crystal; space group; case; method; γ [mJ/(mol K²)]
(110) FeMnTa2 surface; P4/mmm; 4.3 Å slab; PBEsol+DMFT; 21.052
Rh3W; Pm-3m; -; PBEsol+DMFT; 8.236
(10-11) PdCo4 surface; R-3m; 4.4 Å slab; PBEsol+DMFT; 155.55
PdZrSi; P-62m; -; PBEsol+DMFT; 2.100